Computed values

compound  symmetry  functional  remark  result
CsCl-type RbI  Pm-3m  SCAN  -  volume of the unit cell 86.11 Å³; number of atoms in the cell 2
WRuIr2  I4/mmm  MACE-MPA-0 (machine-learned potential)  -  unit-cell volume 117.8 Å³; number of atoms in the cell 8
ordered GaP0.5As0.5  R-3m  GFN1-xTB (tight binding)  -  conventional cell volume (hexagonal axes) 227.9 Å³; number of atoms in the cell 12
α-PbO2-type GeO2  Pbcn  MACE-MPA-0 (machine-learned potential)  -  volume of the unit cell (Z = 4) 114.7 Å³; volume per atom 9.557 Å³
LiTaCo2B8  Amm2  r2SCAN  -  volume of the unit cell 195.1 Å³; number of atoms in the cell 24
Ni3SnSbS2  R-3m  r2SCAN  -  unit cell volume (hexagonal axes) 343.6 Å³; number of atoms in the cell 21
Hf3Ni4As4  Immm  r2SCAN+rVV10  -  unit cell volume 324.5 Å³; number of formula units Z 2
PbGe7  I-42m  PET-OMat-S (machine-learned potential)  -  cell volume 417.9 Å³; number of formula units Z 2
ordered WTaSe0.5S0.5Te3  Pm  PBE  doubtful: it relaxed to a cell whose proportions differ from the given one's by over 8%  conventional cell volume (12 atoms) 331.3 Å³
Pt2Cu  C2/c  r2SCAN  -  conventional cell volume 170.4 Å³; number of atoms in the cell 12
CaTa2O6  P-31m  r2SCAN  -  volume of the unit cell (9 atoms) 120.1 Å³
GaAl2P3  P3m1  PET-OMat-S (machine-learned potential)  -  unit cell volume (Z = 1) 125.2 Å³
MgAu2  Fd-3m  PW91  -  unit cell volume 476.4 Å³; number of atoms in the cell 24
Ca2Pt4P3  I-4m2  r2SCAN  -  cell volume V 321.1 Å³; number of atoms in the cell 18
BaPdGa3  I4mm  r2SCAN  -  conventional cell volume (Z = 2) 219.3 Å³
Mg2Ni2Si3  C2/m  PBEsol  -  unit cell volume 194.4 Å³; number of atoms in the cell 14
RuO2F2  Fdd2  r2SCAN  -  cell volume (40 atoms) 459.6 Å³
LiEuF3  Pm-3m  r2SCAN+rVV10  -  volume of the unit cell 54.80 Å³; number of atoms in the cell 5; volume per atom 10.96 Å³
Mn6NiAs2  P-62m  HSE06  doubtful  unit cell volume (9 atoms) 155.7 Å³
MgZr2Ir2  Immm  r2SCAN  -  unit cell volume 185.5 Å³; number of formula units Z 2
Al3InN4  P-43m  PBEsol  -  volume of the unit cell 92.66 Å³; number of formula units Z 1; volume per atom 11.58 Å³
CuTe2  Pnnm  r2SCAN+rVV10  -  volume of the conventional unit cell 147.4 Å³; number of formula units Z 2
PbTiO3  Amm2  MACE-MPA-0 (machine-learned potential)  -  volume of the unit cell (Z = 2) 131.1 Å³
ScAg2Zn  P4mm  r2SCAN  -  conventional cell volume 70.98 Å³; number of atoms in the cell 4; volume per atom 17.74 Å³